Formula  Space group  Functional  Largest lasting moment of a d shell in the paramagnet [μB]  Largest instantaneous moment of a d shell [μB]  Mass enhancement of the quasiparticles
Zr2IrRh3  R-3m  PBEsol+DMFT  0.057  1.262  1.066